First-principles data

r²SCAN run on Y5Ni10Ir2 (Imm2) finished: magnetic moment per formula unit = 0.00 μB
r²SCAN run on GaReV6 (Pm-3, cubic) finished: magnetic moment per formula unit = 0.00 μB
RPBE run on MnSbO3 (R3m, rhombohedral) (remark: another spin order may be lower) finished: magnetic moment per formula unit = 4.0 μB
r²SCAN run on VMnO4 (Cmcm, orthorhombic) finished: magnetic moment per formula unit = 0.00 μB
r2SCAN+rVV10 run on Cd4RbAs3 (P4/mmm, tetragonal) finished: magnetic moment per formula unit = 0.00 μB
r²SCAN run on B3P3N8 (Pm, monoclinic) finished: magnetic moment per formula unit = 0.00 μB
r2SCAN+rVV10 run on Be2BaP2 (I4/mmm, tetragonal) finished: magnetic moment per formula unit = 0.00 μB
GGA-PBEsol run on orthorhombic InGdO3 (remark: other calculations of this phase find no net moment) finished: magnetic moment per formula unit = 7.0 μB